Computed values

Compound; Symmetry; Functional; Calculated minimum direct band gap (G0W0+SOC) [eV]; Calculated direct QP gap minus fundamental QP gap (G_0W_0, SOC included) [eV]
CdAs₂O₆; P-31m; G0W0@r²SCAN (with r²SCAN's spin-orbit coupling added); 5.31; 0.45